YIn3O3 (space group P6/mmm, No. 191) by r²SCAN => volume of the conventional unit cell (Z = 2) 307.7 Å³
Ru2Co3 (space group Immm, No. 71) by r²SCAN => volume of the conventional unit cell 122.2 Å³, number of atoms in the cell 10
CaNi4In6 (space group P-6m2, No. 187) by r²SCAN => volume of the conventional unit cell 205.0 Å³, number of atoms in the cell 11, volume per atom 18.64 Å³
NaIrTe2 (space group P6_3/mmc, No. 194) by r²SCAN => volume of the conventional unit cell (Z = 2) 208.7 Å³
MgMn5Se6 (space group P-62m, No. 189) by vdW-DF-cx => volume of the conventional unit cell (12 atoms) 288.0 Å³
Mn2Ni3Ga (space group Cmmm) by r²SCAN => volume of the conventional unit cell (12 atoms) 146.4 Å³, volume per atom 12.20 Å³
Sc2GaAl2N5 (space group C2/m, No. 12) by rev-vdW-DF2 => volume of the conventional unit cell 198.8 Å³, number of formula units Z 2
LiFeGa2 (space group Fm-3m, No. 225) by r²SCAN => volume of the conventional unit cell (16 atoms) 214.1 Å³
In3AlN3P (space group P3m1, No. 156) by SevenNet-0 (machine-learned potential) => volume of the conventional unit cell (8 atoms) 136.9 Å³
RuCuAl (space group Cmmm, No. 65) by r²SCAN => volume of the conventional unit cell (Z = 4) 154.1 Å³, volume per atom 12.84 Å³
Au3In (space group Pm-3m, No. 221) by SevenNet-0 (machine-learned potential) => volume of the conventional unit cell (Z = 1) 76.21 Å³
KHg2AlS4 (space group I222, No. 23) by mBEEF => volume of the conventional unit cell (Z = 2) 442.5 Å³, volume per atom 27.66 Å³
RuIrSi4 (space group R-3m) by PET-OMat-S (machine-learned potential) (remark: doubtful: it relaxed to a cell whose proportions differ from the given one's by over 8%) => volume of the conventional unit cell (hexagonal axes, Z = 3) 279.8 Å³
In2Ga3N5 (space group R3m) by GFN1-xTB (tight binding) => volume of the conventional unit cell (hexagonal axes) 433.8 Å³, number of atoms in the cell 30, volume per atom 14.46 Å³
La2IrO6 (space group P212121) by r²SCAN => volume of the conventional unit cell 528.8 Å³, number of atoms in the cell 36
CeMgF6 (space group Fm-3m) by r²SCAN => volume of the conventional unit cell 570.2 Å³, number of atoms in the cell 32
wurtzite InP (space group P63mc) by r²SCAN => volume of the conventional unit cell (4 atoms) 102.9 Å³
EuZnSi (space group P6_3/mmc, No. 194) by MACE-MPA-0 (machine-learned potential) => volume of the conventional unit cell (Z = 2) 132.8 Å³
CeRuAsO (space group P4/nmm, No. 129) by PBEsol => volume of the conventional unit cell (Z = 2) 130.2 Å³
Cr3Si-type Nb3Pt by r2SCAN-L => volume of the conventional unit cell 139.4 Å³, number of formula units Z 2
Ba2In2O5 (space group C2/m) by r2SCAN+D3(BJ)-ATM => volume of the conventional unit cell 305.8 Å³, number of atoms in the cell 18
Cs2RbSn3I9 (space group P-3m1) by PBE => volume of the conventional unit cell (15 atoms) 740.6 Å³
LaAuOSe (space group P4/nmm, No. 129) by SevenNet-l3i5 (machine-learned potential) => volume of the conventional unit cell (8 atoms) 162.0 Å³
C12H15N3S2 (space group Cc, No. 9) by r2SCAN+rVV10 => volume of the conventional unit cell 1224 Å³, number of formula units Z 4
NdCo2Al (space group R-3m, No. 166) by r²SCAN => volume of the conventional unit cell (hexagonal axes, 36 atoms) 597.6 Å³
AgZn2GaO4 (space group I-42m, No. 121) by PBEsol => volume of the conventional unit cell 200.3 Å³, number of atoms in the cell 16
PbPrO2Cl (space group P21/m) by r²SCAN => volume of the conventional unit cell 223.9 Å³, number of formula units Z 2
K3CeP2S8 (space group P21/c) by r2SCAN+rVV10 => volume of the conventional unit cell (56 atoms) 1441 Å³
CdHgBe2Te4 (space group P3m1, No. 156) by r²SCAN => volume of the conventional unit cell 229.8 Å³, number of formula units Z 1, volume per atom 28.73 Å³
TmBS3 (space group P63/m) by HSE06 => volume of the conventional unit cell 220.5 Å³, number of formula units Z 2, volume per atom 22.05 Å³
Nb3S4 (space group P63/m) by r²SCAN => volume of the conventional unit cell 273.1 Å³, number of formula units Z 2
AlSi2C2N (space group P3m1, No. 156) by r2SCAN+rVV10 => volume of the conventional unit cell (Z = 3) 186.3 Å³